DFT results

According to DFT-PBEsol, AsCaMgPSr (space group Cmc2₁) (remark: without LO-TO splitting) has a highest phonon wavenumber at q = 0 (without LO–TO splitting) of 309 1/cm.

According to r2SCAN+rVV10, TeZnZr (space group P4/nmm) has a shear modulus G of 21 GPa and a Young's modulus of 58 GPa.